DFT results

Task: estimate the DFT (r2SCAN) result for Tl2SrO4 (space group Pnma).
Answer: unit-cell volume 407.1 Å³ and number of atoms in the cell 28

Q: What does BLYP give for B20 manganese monosilicide (space group P2<sub>1</sub>3, No. 198)?
A: The unit-cell volume (Z = 4) is 96.48 Å³ and the volume per atom is 12.06 Å³.

Q: What does DFT (r2SCAN) give for orthorhombic tungstic oxide (space group Ima2, No. 46)?
A: The unit-cell volume (Z = 4) is 217.4 Å³ and the volume per atom is 13.59 Å³.

Q: What does SG4 give for hexagonal Pd<sub>6</sub>CuSb<sub>2</sub> (space group P-62m, No. 189)?
A: The unit-cell volume is 141.2 Å³ and the number of atoms in the cell is 9.

Q: What does DFT (LDA) give for KUCuSe3 (space group Cmcm)?
A: The unit-cell volume is 578.3 Å³, the number of formula units Z is 4 and the volume per atom is 24.09 Å³.

Q: What does DFT (r2SCAN) give for cubic AlAgCs<sub>2</sub>Cl<sub>6</sub> (space group Fm-3m, No. 225)?
A: The unit-cell volume (Z = 4) is 1072 Å³.

Q: What does DFT (r2SCAN) give for cubic Ga<sub>12</sub>RhSc<sub>4</sub> (space group Im-3m, No. 229)?
A: The unit-cell volume is 574.3 Å³, the number of atoms in the cell is 34 and the volume per atom is 16.89 Å³.

Task: estimate the DFT (LDA) result for orthorhombic LiK<sub>2</sub>Si<sub>4</sub>As<sub>5</sub>Te<sub>2</sub> (space group Cmc2<sub>1</sub>, No. 36).
Answer: unit-cell volume (Z = 4) 1431 Å³